Simulation summary

crystal & space group & case & method & remark & Seebeck coefficient at 600 K (doping 1e+18 per cm³) [μV/K] & Seebeck coefficient at 600 K (doping 1e+19 per cm³) [μV/K] & Seebeck coefficient at 600 K (doping 1e+20 per cm³) [μV/K] & Seebeck coefficient at 600 K (doping 1e+21 per cm³) [μV/K] \\
\hline
YbZnPb & P63mc & holes & r²SCAN+SOC & The undoped crystal's own electrons and holes change the coefficient by 10 μV/K or more up to 10²¹ per cm³ at 300 K, up to 10²¹ at 600 K and up to 10²¹ at 900 K, and the second set's often at heavier doping and lower temperature too. Those values, of which some even have their sign reversed, hang on the overlap, and on giving electrons and holes the same relaxation time. r2SCAN can close a real gap & -69 & -69 & -70 & -76 \\